Calculated properties

| Crystal | Symmetry | Theory | Remark | ΔHf [eV/atom] |
|---|---|---|---|---|
| CoLa2Y | #62 | r2SCAN | - | 0.01 |
| BeZnSe2 | Cc | PBEsol | doubtful: it relaxed to a cell whose proportions differ from the given one's by over 8% | -0.72 |
| Nb3Mo3SnSi | R3 | r2SCAN | - | -0.27 |
| Li2BaCaSb2 | P-3m1 | MS1 | - | -1.00 |
| As4CdGa2Si | #121 | r2SCAN | - | -0.32 |
| CaFeNiP2 | #119 | r2SCAN | - | -0.84 |
| S4Ti3 | #176 | r2SCAN | - | -1.66 |
| LaCu3Ge | Cmcm | r2SCAN | - | -0.35 |